Q: What does r2SCAN give for Co4Ga3Pb (P4/mmm) (remark: doubtful)?
A: The unit cell volume is 104.8 Å³, the number of atoms in the cell is 8 and the volume per atom is 13.10 Å³.

Q: What does r2SCAN give for Hg8PdMn (Pm-3m)?
A: The unit cell volume (Z = 1) is 252.6 Å³ and the volume per atom is 25.26 Å³.

Q: What does MACE-MPA-0 (machine-learned potential) give for HfBaS3 (R-3c)?
A: The unit cell volume (hexagonal axes, Z = 6) is 743.9 Å³.

Task: estimate the PBE result for HfZrH4 (C2/m).
Answer: cell volume V 107.3 Å³ and number of formula units Z 2

Task: estimate the r2SCAN result for Pd2V4C3 (R-3m).
Answer: conventional cell volume (hexagonal axes) 293.5 Å³ and number of atoms in the cell 27

Q: What does r2SCAN+rVV10 give for HoCCl6 (P-1)?
A: The unit cell volume is 764.5 Å³ and the number of formula units Z is 4.

Task: estimate the PET-OMAD-S (machine-learned potential) result for RbBS2 (R-3c).
Answer: cell volume V (hexagonal axes) 1930 Å³ and number of atoms in the cell 72

Q: What does PET-OMat-S (machine-learned potential) give for In4N2PAs (P3m1)?
A: The cell volume V is 172.5 Å³ and the number of formula units Z is 1.

Q: What does PBE+D3(BJ) give for ReWS2Se2 (P-6m2)?
A: The volume of the unit cell is 112.7 Å³, the number of formula units Z is 1 and the volume per atom is 18.79 Å³.

Task: estimate the r2SCAN result for PtKRbC2 (P-3m1).
Answer: volume of the unit cell 250.8 Å³, number of formula units Z 2 and volume per atom 25.08 Å³

Q: What does r2SCAN give for Zn2PN3 (Cmce)?
A: The cell volume V (Z = 8) is 483.1 Å³.

Q: What does SevenNet-l3i5 (machine-learned potential) give for CuNa2RbO2 (I4/mmm)?
A: The unit-cell volume (Z = 2) is 214.9 Å³.

Task: estimate the PBEsol result for ScYS (P4/nmm).
Answer: cell volume V 115.5 Å³ and number of formula units Z 2

Q: What does PET-OMat-S (machine-learned potential) give for Co2Ta (Fd-3m)?
A: The conventional cell volume (Z = 8) is 303.1 Å³.

Task: estimate the rev-vdW-DF2 result for La2Te2S (R-3m).
Answer: volume of the unit cell (hexagonal axes, Z = 3) 521.2 Å³

Q: What does r2SCAN-L give for InTiSeS (R3m)?
A: The unit cell volume (hexagonal axes, 12 atoms) is 267.0 Å³.